spinel manganese thiochromite, at T = 600 K / r²SCAN / 50% thermal conductivity accumulation frequency at 100 nm grain size 79 cm^-1 / 90% thermal conductivity accumulation frequency at 100 nm grain size 193 cm^-1
monoclinic Cs₂Ag₂ThSe₄ [C2/m], at T = 300 K / r2SCAN+rVV10 / 50% thermal conductivity accumulation frequency at 100 nm grain size 34 cm^-1 / 90% thermal conductivity accumulation frequency at 100 nm grain size 66 cm^-1
orthorhombic Ba₄CoNbO₈ [Cmmm], at T = 600 K / r2SCAN+U / 50% thermal conductivity accumulation frequency at 100 nm grain size 55 cm^-1 / 90% thermal conductivity accumulation frequency at 100 nm grain size 252 cm^-1
monoclinic Ni(VO)₂(PO₄)₂ [P2₁/c], at T = 600 K / r2SCAN+U / 50% thermal conductivity accumulation frequency at 100 nm grain size 83 cm^-1 / 90% thermal conductivity accumulation frequency at 100 nm grain size 401 cm^-1